According to r2SCAN, SrCaSb in I4/mmm has a Fröhlich-model mass m* of valence-band holes of 1.6 m₀ and an electron effective mass in the Fröhlich model of 0.31 m₀. According to r2SCAN+rVV10, K₂PbCu₂Br₆ in C2/m has a principal component of the electric field gradient at the potassium site of -0.74 ×10²¹ V/m², an electric field gradient asymmetry η at the potassium nucleus of 0.38, a K quadrupolar coupling magnitude of 1.08 MHz, a highest-frequency K NQR line of 0.554 MHz, a principal component of the electric field gradient at the lead site of -6.81 ×10²¹ V/m² and an electric field gradient asymmetry η at the lead nucleus of 0.53. According to r2SCAN, La₃SbO₄Cl₄ in Pmm2 (at 300 kelvin) has a median mean free path of heat-carrying phonons of 8.7 nm, a median heat-carrier speed of 2.3 km s⁻¹ and a median lifetime of heat-carrying phonons of 3.9 ps. At the r2SCAN level, the (103) face of PrPtSi in I4₁md shows a surface energy σ of 1.42 J/m^2. At the r2SCAN level, Ni2P in Pnma shows a heat of formation of -0.47 eV/atom. Experimentally, Ni2P (P-62m) has a formation enthalpy of -44 kcal/mol (298 K). According to r2SCAN, FeSn₂ in Fm3̄m has a net magnetization of 0.00 μB per atom. At the HSE06 level, the (100) face of Zn₄B₆O₁₂Se in I4̄3m (top layer half a layer of B, then 2 Zn, from the bulk band edges) shows a surface ionization potential of 8.46 eV. According to HSE06 + spin-orbit coupling, AlAs₁₋ₓSbₓ (x = 0.0625)/AlₓGa₁₋ₓAs (x = 0.0625), strained to Al₀.₀₆₂₅Ga₀.₉₃₇₅As (001) has an electron barrier from AlAs₀.₉₃₇₅Sb₀.₀₆₂₅ into Al₀.₀₆₂₅Ga₀.₉₃₇₅As of -0.021 eV, a hole barrier from AlAs₀.₉₃₇₅Sb₀.₀₆₂₅ into Al₀.₀₆₂₅Ga₀.₉₃₇₅As of -0.381 eV, a calculated energy gap of AlAs₀.₉₃₇₅Sb₀.₀₆₂₅ of 1.780 eV and a calculated energy gap of Al₀.₀₆₂₅Ga₀.₉₃₇₅As of 1.377 eV. According to r2SCAN, Sc4Mg3Ag2 in C2/m has a mean atomic volume of 21.8 Å^3/atom. According to r2SCAN, WNi₅Cu₂ in I4/mmm has a reflectance (λ = 450 nm) of 64 %, a reflectance (λ = 550 nm) of 66 %, a reflectance (λ = 633 nm) of 68 % and a reflectance (λ = 650 nm) of 68 %. At the PBEsol level, V₄C₂SSe in P6̄m2 shows a heat of formation of -0.76 eV/atom. At the HSE06 level, Y₂BiIrO₈ in Cmmm shows an ion-clamped dielectric constant of 5.78, a refractive index n of 2.41, a birefringence of 0.763, an electronic zero-frequency reflectivity R(0) of 0.170 and an electronic polarizability of 24.1 Å³ per formula unit.